Calculated properties

hexagonal Dy₂NdFe₉Al₆ [P6/mmm] by DFT-PBE -> unit cell volume (Z = 1) 281.5 Å³